DFT results

r2SCAN predicts that orthorhombic ScPtSi [Pnma, orthorhombic] has a bare Drude plasma energy of 3.89 eV, a minimum unscreened ħω_p over polarizations of 3.12 eV, a lowest bulk plasmon energy of 17.83 eV, a total solar absorptance of an opaque surface of 48 %, a visible light transmittance of a 10 nm film of 34 % and a spectral width of the hyperbolic regime of 0.00 eV.

r2SCAN gives Sc4RuIr2Sn [R-3m] a bare Drude plasma energy of 3.53 eV, a minimum unscreened ħω_p over polarizations of 3.47 eV, a lowest bulk plasmon energy of 13.68 eV, a negative of the ratio of the real to the imaginary part of the permittivity at 633 nm of 0.14, a total solar absorptance of an opaque surface of 43 % and a visible light transmittance of a 10 nm film of 36 %.

r2SCAN gives ω-Fe a bare Drude plasma energy of 6.75 eV, a minimum unscreened ħω_p over polarizations of 6.37 eV, a lowest bulk plasmon energy of 9.32 eV, a negative of the ratio of the real to the imaginary part of the permittivity at 633 nm of 0.03, a total solar absorptance of an opaque surface of 36 % and a visible light transmittance of a 10 nm film of 21 %. When Fe (Im-3m) is measured, the plasma energy is 3.94 eV (from infrared Drude fit, optical).

r2SCAN gives B2 LuMg a bare Drude plasma energy of 4.93 eV, a lowest bulk plasmon energy of 12.39 eV, a negative of the ratio of the real to the imaginary part of the permittivity at 633 nm of 0.39, a total solar absorptance of an opaque surface of 40 %, a visible light transmittance of a 10 nm film of 31 % and an interband ε$_2$ averaged over 800–2500 nm of 20.

r2SCAN predicts that monoclinic Ba$_2$Pt$_2$In$_3$ [C2/m, monoclinic] has a bare Drude plasma energy of 3.60 eV, a minimum unscreened ħω_p over polarizations of 2.68 eV, a lowest bulk plasmon energy of 10.32 eV, a negative of the ratio of the real to the imaginary part of the permittivity at 633 nm of 0.21, a total solar absorptance of an opaque surface of 44 % and a visible light transmittance of a 10 nm film of 30 %.

r2SCAN gives tetragonal Ta$_5$WMn$_4$ [P4/mmm, tetragonal] a bare Drude plasma energy of 4.42 eV, a minimum unscreened ħω_p over polarizations of 3.62 eV, a lowest bulk plasmon energy of 22.78 eV, a total solar absorptance of an opaque surface of 42 %, a visible light transmittance of a 10 nm film of 13 % and a spectral width of the hyperbolic regime of 0.00 eV.

r2SCAN gives trigonal Ru$_2$Rh$_2$Pt [P$\bar{3}$m1, trigonal] a bare Drude plasma energy of 7.11 eV, a minimum unscreened ħω_p over polarizations of 4.98 eV, a negative of the ratio of the real to the imaginary part of the permittivity at 633 nm of 0.58, a total solar absorptance of an opaque surface of 22 %, a visible light transmittance of a 10 nm film of 8 % and a spectral width of the hyperbolic regime of 0.00 eV.

r2SCAN gives famatinite-type Cu$_3$SbSe$_4$ a bare Drude plasma energy of 1.80 eV, a minimum unscreened ħω_p over polarizations of 1.52 eV, a lowest bulk plasmon energy of 17.46 eV, a total solar absorptance of an opaque surface of 66 %, a visible light transmittance of a 10 nm film of 48 % and a spectral width of the hyperbolic regime of 0.00 eV.